Simulation summary

We ran DFT (PBEsol) on MgPb$_2$S$_5$Sn$_2$ [Imm2] (lattice fixed to that of MgPb$_2$Sn$_2$Se$_5$) (remark: without LO-TO splitting) and found that its top zone-centre optical mode is 235 cm^-1.